First-principles data

With r²SCAN, we obtain for Ca2CuAl2 (Immm) an ε$_1$ at 633 nm of -7.0 and an ε″(633 nm) of 11.

Calculations on tetragonal ScFePt$_6$ (P4/mmm, No. 123) with r²SCAN yield an ε$_1$ at 633 nm of 4.4 and an ε″(633 nm) of 36.

Calculations on tetragonal CaTaNbIr$_2$ (I$\bar{4}$m2, No. 119) with r²SCAN yield an ε$_1$ at 633 nm of 5.3 and an ε″(633 nm) of 13.

Calculations on hexagonal Ba$_4$Al$_3$Si$_5$ (P$\bar{6}$m2, No. 187) with r²SCAN yield an ε$_1$ at 633 nm of 5.9 and an ε″(633 nm) of 8.7.

Calculations on orthorhombic HfTiW$_{14}$ (Cmmm, No. 65) with r²SCAN yield an ε$_1$ at 633 nm of -1.9 and an ε″(633 nm) of 25.

Calculations on cubic Sc$_2$RhZn (Fm$\bar{3}$m, No. 225) with r²SCAN yield an ε$_1$ at 633 nm of -0.48 and an ε″(633 nm) of 7.2.

With r²SCAN, we obtain for monoclinic CoNiP$_6$ (C2/m, No. 12) an ε$_1$ at 633 nm of 20 and an ε″(633 nm) of 10.

With r²SCAN, we obtain for Sr3La2N4 (C2/m) an ε$_1$ at 633 nm of 7.6 and an ε″(633 nm) of 3.9.

Calculations on tetragonal Ba$_3$Pd$_2$O$_7$ (I4/mmm, No. 139) with r²SCAN yield an ε$_1$ at 633 nm of 1.4 and an ε″(633 nm) of 4.7.

With r²SCAN, we obtain for cubic VNi$_4$Pt (F$\bar{4}$3m, No. 216) an ε$_1$ at 633 nm of -13 and an ε″(633 nm) of 32.

With r²SCAN, we obtain for tetragonal RuRh$_3$Ga$_4$ (P4/mmm, No. 123) an ε$_1$ at 633 nm of 4.9 and an ε″(633 nm) of 16.

Calculations on orthorhombic LaAlGe$_2$ (Cmcm, No. 63) with r²SCAN yield an ε$_1$ at 633 nm of -0.03 and an ε″(633 nm) of 23.

With r²SCAN, we obtain for rhombohedral Pr$_3$Pt$_4$ (R$\bar{3}$, No. 148) an ε$_1$ at 633 nm of 1.5 and an ε″(633 nm) of 23.

With r²SCAN, we obtain for rhombohedral AgIn$_3$ (R$\bar{3}$m, No. 166) an ε$_1$ at 633 nm of -31 and an ε″(633 nm) of 27.

Calculations on monoclinic Dy$_4$Ni$_2$InGe$_4$ (C2/m, No. 12) with r²SCAN yield an ε$_1$ at 633 nm of 5.6 and an ε″(633 nm) of 21.

With r²SCAN, we obtain for YbRu2Si2 (I4/mmm) an ε$_1$ at 633 nm of 1.7 and an ε″(633 nm) of 15.

With r²SCAN, we obtain for tetragonal Y$_5$AlSe$_4$ (I4/m, No. 87) an ε$_1$ at 633 nm of 0.62 and an ε″(633 nm) of 8.6.

With r²SCAN, we obtain for La2Ni2Ru (C2/c) an ε$_1$ at 633 nm of 3.4 and an ε″(633 nm) of 29.

With r²SCAN, we obtain for monoclinic K$_3$Tl$_2$O$_4$ (C2/c, No. 15) an ε$_1$ at 633 nm of 3.0 and an ε″(633 nm) of 1.3.

With r²SCAN, we obtain for orthorhombic AuIn (Pnma, No. 62) an ε$_1$ at 633 nm of -27 and an ε″(633 nm) of 22.

Calculations on TiIrCu (Cmcm) with r²SCAN yield an ε$_1$ at 633 nm of 2.3 and an ε″(633 nm) of 22.

Calculations on orthorhombic TiV$_3$W$_4$ (Pmmm, No. 47) with r²SCAN yield an ε$_1$ at 633 nm of 0.97 and an ε″(633 nm) of 24.

With r²SCAN, we obtain for orthorhombic LaCu$_6$Zn$_6$ (Immm, No. 71) an ε$_1$ at 633 nm of -13 and an ε″(633 nm) of 16.

With r²SCAN, we obtain for tetragonal LaCu$_2$SiP (I4mm, No. 107) an ε$_1$ at 633 nm of 5.8 and an ε″(633 nm) of 18.

With r²SCAN, we obtain for rhombohedral LaMgPdAg (R3m, No. 160) an ε$_1$ at 633 nm of -5.8 and an ε″(633 nm) of 10.

Calculations on rhombohedral BiAs (R3m, No. 160) with r2SCAN+rVV10 yield an ε$_1$ at 633 nm of 3.8 and an ε″(633 nm) of 52.

Calculations on monoclinic Sr$_3$AlGe$_3$ (C2/m, No. 12) with r²SCAN yield an ε$_1$ at 633 nm of 10 and an ε″(633 nm) of 14.

Calculations on monoclinic V$_2$Mo$_2$C$_3$ (C2/m, No. 12) with r²SCAN yield an ε$_1$ at 633 nm of 0.82 and an ε″(633 nm) of 22.

Calculations on hexagonal YIr$_2$Al$_3$ (P6/mmm, No. 191) with r²SCAN yield an ε$_1$ at 633 nm of -1.8 and an ε″(633 nm) of 8.8.

With r2SCAN+rVV10, we obtain for monoclinic NbPt$_2$Se$_3$ (P2$_1$/m, No. 11) an ε$_1$ at 633 nm of 11 and an ε″(633 nm) of 12.

Calculations on tetragonal Ca$_5$Au$_4$Ga (P4/mmm, No. 123) with r²SCAN yield an ε$_1$ at 633 nm of -6.7 and an ε″(633 nm) of 4.6.

Calculations on orthorhombic HfNi$_5$P$_2$ (Immm, No. 71) with r²SCAN yield an ε$_1$ at 633 nm of -1.5 and an ε″(633 nm) of 17.